First-principles data

[HLE17] BaYFe2O5 in P4/mmm, #123 (remark: other calculations of this phase find no net moment): total magnetic moment = 8.81 μB/formula unit
[r2SCAN meta-GGA] Hf2Ni3Be in P63/mmc, #194: total magnetic moment = 0.00 μB per formula unit
[HSE06 hybrid DFT] Cs3BS3 in P21/c, #14: magnetic moment = 0.00 μB/formula unit
[DFT (PBE)] ZrFe4Co6Cu in P4/mmm: total spin moment = 19.01 μB/formula unit
[r2SCAN meta-GGA] Cs4Rb2O in P21/m, #11: magnetic moment per formula unit = 0.00 μB
[r²SCAN+rVV10] Nb2Sn3C in P-3m1, #164: total spin moment = 0.00 μB per formula unit
[r2SCAN meta-GGA] Sr24Hf6O35S in P1: net magnetic moment = 0.00 μB/formula unit
[r2SCAN meta-GGA] YScNiAl2 in C2/m, #12: magnetic moment per formula unit = 0.00 μB
[r2SCAN meta-GGA] TiAg5Hg in P4mm, #99 (remark: the magnetic order is undecided): magnetic moment per formula unit = 0.96 μB
[RPBE] L21 ZnCo2Ge: net moment = 0.44 μB/formula unit
[r2SCAN meta-GGA] rhombohedral LaCuO3: magnetic moment = 0.00 μB per formula unit
[DFT (PBE)] KMnO2 in I-42d, #122: total spin moment per formula unit = 0.00 μB
[r2SCAN meta-GGA] rock salt ytterbium(II) oxide: net magnetic moment = 0.00 μB per formula unit
[r2SCAN meta-GGA] manganese(II) selenate in Cmcm, #63 (remark: other calculations of this phase find no net moment): total spin moment per formula unit = 5.00 μB
[HSE06 hybrid DFT] CaNi4S6O2 in R-3m (remark: another spin order may be lower): net magnetic moment = 2.00 μB/formula unit
[DFT-LDA] Zr3MoV2Si3 in Amm2, #38 (remark: another spin order may be lower): magnetic moment = 1.76 μB per formula unit
[DFT (PBEsol)] CoRu2 in Fm-3m (remark: another spin order may be lower): magnetic moment = 1.6 μB per formula unit
[r²SCAN+rVV10] Li2In2SiS6 in Cc: total magnetic moment per formula unit = 0.00 μB
[r2SCAN meta-GGA] Ni5RuPt4 in Cmmm, #65: net magnetic moment = 8.07 μB per formula unit
[r2SCAN meta-GGA] Ta8WRe3Au12 in Pm, #6: total spin moment = 0.00 μB/formula unit
[r2SCAN meta-GGA] Tl3FeF6 in Fm-3m, #225: total magnetic moment = 0.00 μB per formula unit
[DFT (PBE)] molybdenum(V) fluoride in C2/m, #12 (remark: it relaxed far from the starting structure): net moment = 0.00 μB/formula unit
[HSE06 hybrid DFT] SrCo3Ga2 in P6/mmm, #191 (remark: doubtful): total spin moment per formula unit = 4.99 μB
[DFT (PBE)] Mn3Sn in P63/mmc, #194 (remark: other calculations of this phase find no net moment): magnetic moment = 5.20 μB per formula unit